First-principles data

With r2SCAN, we obtain for FeMn2Pd6 (Fmmm) (strained +4.5% in shear between [100] and [010]) (remark: not the ground state) a calculated bandgap of 0.00 eV. Calculations on Ag2Mg3Y (P6_3/mmc) with r2SCAN yield a K0 of 59 GPa. With HSE06, we obtain for La6O5Se9Ti3 (C2/m) a calculated minimum direct energy gap of 0.90 eV. Calculations on La2LiO6V (P-1) with r2SCAN yield a second-order elastic constant C24 of -7.6 GPa, a second-order elastic constant C25 of 0.9 GPa, a second-order elastic constant C26 of 8.8 GPa, a second-order elastic constant C34 of -3.8 GPa, a second-order elastic constant C35 of 3.7 GPa and a second-order elastic constant C36 of 6.6 GPa. With PET-MAD-S 1.6 (machine-learned potential), we obtain for an In_Sn center (site 6 of 6) in ordered Sn0.6Ge0.4 (Cm) (1 out of 18) a substitutional energy of -0.17 eV. Calculations on Al5As2Sb3 (R-3m) (-3% biaxial strain in the (11-20) plane, other dimensions held) with PET-OMAD-S (machine-learned potential) yield a lowest optical phonon frequency at Γ (imaginary shown as negative) of 58.96 cm⁻¹. Calculations on PrErCu2O2S2 (P4mm) with r2SCAN shifted to the HSE06 gap yield a n(0) of 2.50, an optical dielectric constant of 6.23, a refractive index at 589 nm of 2.64, a double refraction at long wavelengths of 0.109, a double refraction for 589 nm light of 0.149 and a direct absorption onset at α = 1 μm⁻¹ of 2.67 eV. With r2SCAN, we obtain for Cl6Li4Zn (Cc) a distance to the convex hull of 41 meV per atom, an energy of cohesion of 3.26 eV/atom and a crystallographic density Dx of 2.11 g/cm³. Calculations on aluminum monophosphide (P4_2/mnm) with r2SCAN yield a bulk modulus divided by modulus of rigidity of 2.37, a speed of longitudinal sound waves of 7.59 km s⁻¹, a shear-wave speed cs of 3.95 km s⁻¹, a mean acoustic wave velocity of 4.42 km s⁻¹, a Debye temperature TD of 473 K and a minimum phonon thermal conductivity of 1.1 W/m-K. Measurements on AlP (F-43m) find a Debye temperature of 687 K (300 K). With PET-MAD-S 1.6 (machine-learned potential), we obtain for cubic dimagnesium germanide a lowest optical phonon frequency at Γ (imaginary shown as negative) of 217.0 cm⁻¹. With r2SCAN, we obtain for Cu3La3P4 (C2/m) (NM calculation) a mean atomic volume of 20.7 Å^3/atom. With r2SCAN, we obtain for a neutral Al vacancy in Cr2Al (I4/mmm) (Al-rich) a formation energy of the unrelaxed defect of 3.21 eV. Calculations on Ba3Ir4LaTa4 (I4mm) with PET-MAD-S 1.6 (machine-learned potential) yield a mean atomic volume of 27.0 Å^3/atom. Calculations on amorphous Co90Zr10 with r2SCAN (remark: a learned potential made the glass) yield a dens. of 8.598 g/cm³ and a per-atom formation energy of 0.019 eV/atom. With LDA, we obtain for MnTi3 (Immm) a DOS near EF (about ±0.2 eV) of 0.955 states/eV per atom and an average vF of 2.689 10⁵ m/s. Calculations on MgS2SeZn2 (I-4m2) (strained +1.5% in shear between [110] and [001]) with WC yield a calculated lowest direct bandgap of 1.831 eV. Calculations on Te4Tl3U (P2/c) with r2SCAN+rVV10 yield a distance to the convex hull of 39 meV per atom, an energy of cohesion of 3.44 eV/atom, a crystallographic density Dx of 7.87 g/cm³ and an E_form (SOC) of -0.528 eV/atom. With a dielectric-dependent hybrid+SOC, we obtain for the β-(AlxGa1−x)2O3 (x = 0.25)/β-(AlxGa1−x)2O3 (x = 0.375) heterojunction, coherently strained to (001)-oriented β-Al1.25In0.25Ga0.5O3 a ΔEc (β-Al0.75Ga1.25O3 relative to β-Al0.5Ga1.5O3) of 0.235 eV, a calculated bandgap of β-Al0.5Ga1.5O3 of 5.545 eV and a calculated bandgap of β-Al0.75Ga1.25O3 of 5.865 eV. Calculations on Fe8Sn (I4/mmm) with r2SCAN+SOC yield a total spin magnetisation (μ₀M_spin) of 2.16 T. Calculations on MgHf (Pmmn) with r2SCAN yield an intensity reflection coefficient at 450 nm of 58 %, an intensity reflection coefficient at 550 nm of 60 %, an intensity reflection coefficient at 633 nm of 60 % and an intensity reflection coefficient at 650 nm of 61 %. Calculations on NP3Sc8Se4 (R-3m) with r2SCAN yield an intensity reflection coefficient at 450 nm of 31 %, an intensity reflection coefficient at 550 nm of 29 %, an intensity reflection coefficient at 633 nm of 28 % and an intensity reflection coefficient at 650 nm of 27 %. With r2SCAN, we obtain for the (100) surface plane of FeMoV4 (P4/mmm) (terminated by a half layer of V2Fe, with V2Mo beneath) a surface formation energy of 2.94 J m⁻². With PBEsol+SOC, we obtain for C2Hf2Zr (R-3m) a phonon energy ħω below which 50% of the resistivity ρ(77 K) arises of 16 meV. Calculations on a sheet of BSe with mBEEF yield a conduction band minimum below the vacuum level of 2.91 eV. Calculations on Ca2LiPaS5 (Cmc2_1) with r2SCAN+rVV10 yield a distance to the convex hull of 83 meV per atom, an energy of cohesion of 5.13 eV/atom, a crystallographic density Dx of 3.59 g/cm³ and an E_form (SOC) of -1.990 eV/atom. With r2SCAN+rVV10, we obtain for amorphous Si25Ge22Te53 (remark: a learned potential made the glass) a mass density ρm of 4.72 g/cm³. Calculations on the (01-15) surface plane of AlO6SrTiY (R3) with r2SCAN yield a surface formation energy of 1.30 J m⁻². With r2SCAN, we obtain for O6SbSrTa (P-31c) a single-axis r.m.s. amplitude of vibration of O at 0 K of 5.6 pm, a single-axis r.m.s. amplitude of vibration of O at room temperature of 9.4 pm, a single-axis r.m.s. amplitude of vibration of Sr at 0 K of 4.3 pm, a single-axis r.m.s. amplitude of vibration of Sr at room temperature of 9.9 pm, a single-axis r.m.s. amplitude of vibration of Sb at 0 K of 3.1 pm and a single-axis r.m.s. amplitude of vibration of Sb at room temperature of 7.2 pm. Calculations on a Na_Si center in disilicon dinitride oxide (Cmc2_1) with DD-RSH-CAM (remark: further charges may be stable) yield a zero-phonon energy for electron capture at a centre of charge -2 of 3.92 eV, a lattice relaxation energy for electron capture by the -2 charge state of 1.73 eV, a mean phonon energy Eph for capture of an electron by the -2 charge state of 79 meV, a classical electron capture barrier ΔEb (initial charge -2) of 0.69 eV, a PL peak position for radiative electron capture by the -2 charge state of 2.19 eV and an emission linewidth at room temperature for electron capture by the -2 charge state of 0.91 eV. Calculations on CaMg7Se8 (F-43m) with HSE06 (remark: doubtful: it includes the strain energy of another functional's geometry) yield an enthalpy of mixing ΔH_mix from the F-43m end members MgSe and CaSe of 20.18 meV per atom. Calculations on the (0001) surface plane of C2InS2Ta3 (P6_3/mmc) with r2SCAN yield a surface formation energy of 0.35 J m⁻². With r2SCAN+U, we obtain for Cs3Rb3ZnCoO5 (Cm) a total magnetic moment per atom of 0.23 Bohr magnetons per atom.